Calculated properties

r²SCAN run on V3Se4 (C2/m, #12), neutral Se vacancy, Se-rich chemical potentials, position 4i, (x, y, z) = (0.11, 0, 0.45) finished: formation energy before geometry optimization = 3.56 eV, Δμ_tot = 1.8 μB